monoclinic RhICl$_2$ (C2/m) | r2SCAN+rVV10 | average partial charge on rhodium by Bader partitioning: 0.75 e | average partial charge on iodine by Bader partitioning: 0.05 e | average partial charge on chlorine by Bader partitioning: -0.40 e
monoclinic calcium scandium sulfide (Ca$_2$Sc$_3$S$_6$) (C2/m) | DFT (r2SCAN) | average partial charge on calcium by Bader partitioning: 1.49 e | average partial charge on scandium by Bader partitioning: 1.82 e | average partial charge on sulfur by Bader partitioning: -1.41 e
monoclinic cesium scandium arsenide (Cs$_3$Sc$_2$As$_3$) (P2$_1$/m) | r2SCAN+rVV10 | average partial charge on cesium by Bader partitioning: 0.72 e | average partial charge on scandium by Bader partitioning: 1.62 e | average partial charge on arsenic by Bader partitioning: -1.80 e
rhombohedral Sc-Co-Zn compound Sc$_2$Co$_2$Zn$_{15}$ (R-3m) | DFT (r2SCAN) | average partial charge on scandium by Bader partitioning: 1.55 e | average partial charge on cobalt by Bader partitioning: -0.20 e | average partial charge on zinc by Bader partitioning: -0.18 e
monoclinic calcium tin vanadium oxide (CaSnV$_2$O$_8$) (C2/m) | DFT (r2SCAN) | average partial charge on calcium by Bader partitioning: 1.67 e | average partial charge on tin by Bader partitioning: 2.65 e | average partial charge on vanadium by Bader partitioning: 2.28 e | average partial charge on oxygen by Bader partitioning: -1.11 e
Ag2RuO4 (Pnma) | DFT (r2SCAN) | average partial charge on silver by Bader partitioning: 0.76 e | average partial charge on ruthenium by Bader partitioning: 2.12 e | average partial charge on oxygen by Bader partitioning: -0.91 e
tetragonal Ti$_5$GeSb$_2$ (I4/mcm) | DFT (r2SCAN) | average partial charge on titanium by Bader partitioning: 1.00 e | average partial charge on germanium by Bader partitioning: -1.54 e | average partial charge on antimony by Bader partitioning: -1.73 e
Sc6Zn23Ge (Fm-3m) | DFT (r2SCAN) | average partial charge on scandium by Bader partitioning: 1.51 e | average partial charge on zinc by Bader partitioning: -0.31 e | average partial charge on germanium by Bader partitioning: -1.87 e
orthorhombic Ti-Ga-Al compound Ti$_3$GaAl$_2$ (Cmmm) | DFT (r2SCAN) | average partial charge on titanium by Bader partitioning: 0.83 e | average partial charge on gallium by Bader partitioning: -1.22 e | average partial charge on aluminum by Bader partitioning: -0.63 e
cubic barium nickel protactinium oxide (Ba$_2$NiPaO$_6$) (Fm-3m) | r2SCAN+U | average partial charge on barium by Bader partitioning: 1.59 e | average partial charge on nickel by Bader partitioning: 1.42 e | average partial charge on protactinium by Bader partitioning: 2.82 e | average partial charge on oxygen by Bader partitioning: -1.24 e
α-TiNI | r2SCAN+rVV10 | average partial charge on titanium by Bader partitioning: 1.99 e | average partial charge on nitrogen by Bader partitioning: -1.52 e | average partial charge on iodine by Bader partitioning: -0.48 e
orthorhombic Ac-Ag-Au compound Ac$_2$AgAu$_3$ (Pmm2) | DFT (r2SCAN) | average partial charge on actinium by Bader partitioning: 1.79 e | average partial charge on silver by Bader partitioning: -0.54 e | average partial charge on gold by Bader partitioning: -1.01 e
Sr10N5Br4Cl (R-3m) | DFT (r2SCAN) | average partial charge on strontium by Bader partitioning: 1.43 e | average partial charge on nitrogen by Bader partitioning: -2.02 e | average partial charge on bromine by Bader partitioning: -0.85 e | average partial charge on chlorine by Bader partitioning: -0.87 e
triclinic C$_{36}$H$_{30}$Cl$_4$O$_2$P$_2$Ti (P-1) | r2SCAN+rVV10 | average partial charge on titanium by Bader partitioning: 2.24 e | average partial charge on hydrogen by Bader partitioning: 0.07 e | average partial charge on carbon by Bader partitioning: -0.15 e | average partial charge on phosphorus by Bader partitioning: 3.21 e | average partial charge on oxygen by Bader partitioning: -1.47 e | average partial charge on chlorine by Bader partitioning: -0.64 e
YFeGa3 (Pm-3m) | DFT (r2SCAN) | average partial charge on yttrium by Bader partitioning: 1.55 e | average partial charge on iron by Bader partitioning: -0.17 e | average partial charge on gallium by Bader partitioning: -0.46 e
tetragonal Ba-Pd-Al compound BaPd$_2$Al$_2$ (I4/mmm) | DFT (r2SCAN) | average partial charge on barium by Bader partitioning: 1.24 e | average partial charge on palladium by Bader partitioning: -2.18 e | average partial charge on aluminum by Bader partitioning: 1.56 e
cubic yttrium rhodium boride (Y$_2$Rh$_6$B) (Fm-3m) | DFT (r2SCAN) | average partial charge on yttrium by Bader partitioning: 1.70 e | average partial charge on rhodium by Bader partitioning: -0.58 e | average partial charge on boron by Bader partitioning: 0.08 e
tetragonal cesium sodium niobium oxide (CsNa$_2$NbO$_4$) (I-42m) | DFT (r2SCAN) | average partial charge on cesium by Bader partitioning: 0.83 e | average partial charge on sodium by Bader partitioning: 0.88 e | average partial charge on niobium by Bader partitioning: 2.62 e | average partial charge on oxygen by Bader partitioning: -1.30 e
monoclinic Sc-Ru-Sn compound Sc$_2$RuSn$_2$ (C2/m) | DFT (r2SCAN) | average partial charge on scandium by Bader partitioning: 1.53 e | average partial charge on ruthenium by Bader partitioning: -1.53 e | average partial charge on tin by Bader partitioning: -0.76 e
orthorhombic hafnium niobium boride (Hf$_3$Nb$_2$B$_6$) (Cmmm) | DFT (r2SCAN) | average partial charge on hafnium by Bader partitioning: 1.56 e | average partial charge on niobium by Bader partitioning: 0.87 e | average partial charge on boron by Bader partitioning: -1.07 e
monoclinic RbAcGeO$_4$ (P2$_1$/m) | DFT (r2SCAN) | average partial charge on rubidium by Bader partitioning: 0.88 e | average partial charge on actinium by Bader partitioning: 2.30 e | average partial charge on germanium by Bader partitioning: 2.33 e | average partial charge on oxygen by Bader partitioning: -1.38 e
La4SnBiTe2 (P2/m) | r2SCAN+rVV10 | average partial charge on lanthanum by Bader partitioning: 1.54 e | average partial charge on tin by Bader partitioning: -1.80 e | average partial charge on bismuth by Bader partitioning: -1.60 e | average partial charge on tellurium by Bader partitioning: -1.37 e
monoclinic Ca$_2$B$_6$O$_{11}$ (P2$_1$/c) | DFT (r2SCAN) | average partial charge on calcium by Bader partitioning: 1.66 e | average partial charge on boron by Bader partitioning: 2.43 e | average partial charge on oxygen by Bader partitioning: -1.63 e
Ag12Zn3Ga (P4/mmm) | DFT (r2SCAN) | average partial charge on silver by Bader partitioning: -0.10 e | average partial charge on zinc by Bader partitioning: 0.33 e | average partial charge on gallium by Bader partitioning: 0.26 e